Simulation summary

compound & space group & method & remark & result \\
\hline
tetragonal Pt2IrPa & P4/mmm & r2SCAN & - & unit cell volume 69.80 Å³; number of formula units Z 1 \\
monoclinic SnSiO4 & C2 & PBE & - & unit cell volume 441.9 Å³; number of atoms in the cell 24 \\
orthorhombic Sn3IrY5 & Pnma & r2SCAN & - & unit cell volume 962.3 Å³; number of atoms in the cell 36 \\
Al3BC & P3m1 & r2SCAN & - & unit cell volume 61.45 Å³; number of atoms in the cell 5 \\
triclinic ZnS2O7 & P-1 & PBE & - & unit cell volume 284.8 Å³; number of atoms in the cell 20 \\
orthorhombic MoB2O6 & Pmn2_1 & r2SCAN & - & unit cell volume 220.7 Å³; number of formula units Z 2; volume per atom 12.26 Å³ \\
CoRe2O8 & C2/m & r²SCAN+rVV10 & - & unit cell volume 312.2 Å³; number of formula units Z 2 \\
rhombohedral RhEuSr3O6 & R-3c & r2SCAN & - & unit cell volume (hexagonal axes, 66 atoms) 952.4 Å³; volume per atom 14.43 Å³ \\
monoclinic Cu4Ge2TeSSe4 & Cm & PBEsol & - & unit cell volume 1031 Å³; number of formula units Z 4; volume per atom 21.48 Å³ \\
hexagonal ZrNi2Si & P6_3/mmc & r2SCAN & - & unit cell volume 109.8 Å³; number of formula units Z 2; volume per atom 13.73 Å³ \\
monoclinic Pd2Mo & P2/m & r2SCAN & - & unit cell volume (Z = 4) 179.6 Å³ \\
GaB2N3 & Cmcm & rev-vdW-DF2 & - & unit cell volume (Z = 4) 240.2 Å³; volume per atom 10.01 Å³ \\
monoclinic AsSbSeTe2 & C2/m & PBE+D3(BJ) & - & unit cell volume 555.6 Å³; number of formula units Z 4 \\
Sr2FeTaO6 & Fm-3m & SCAN & not the ground state & unit cell volume (40 atoms) 500.7 Å³ \\
nickeline (NiAs) & P63/mmc & PBEsol & - & unit cell volume (Z = 2) 55.45 Å³ \\
AgPtCuAl & Pmmm & AM05 & - & unit cell volume (4 atoms) 56.53 Å³ \\
wurtzite MgSe & - & r²SCAN-L & - & unit cell volume 103.7 Å³; number of formula units Z 2 \\
orthorhombic SnGeO4 & Cmmm & WC & - & unit cell volume 129.3 Å³; number of atoms in the cell 12; volume per atom 10.78 Å³ \\
hexagonal VSi2 & - & optB88-vdW & - & unit cell volume (9 atoms) 116.3 Å³; volume per atom 12.93 Å³ \\
trigonal LiNaGeF6 & P312 & r²SCAN+D3(BJ)-ATM & - & unit cell volume 104.8 Å³; number of atoms in the cell 9; volume per atom 11.64 Å³ \\
rhombohedral AuVHf2 & R-3m & r2SCAN & - & unit cell volume (hexagonal axes) 1365 Å³; number of formula units Z 18 \\
Ca3CdF8 & Pm-3m & WC & - & unit cell volume 159.1 Å³; number of formula units Z 1 \\
FeAlO3 & C2/m & r²SCAN+U & - & unit cell volume (20 atoms) 202.0 Å³ \\
hexagonal CuAcSi & P6_3/mmc & r2SCAN & - & unit cell volume (6 atoms) 140.3 Å³; volume per atom 23.38 Å³ \\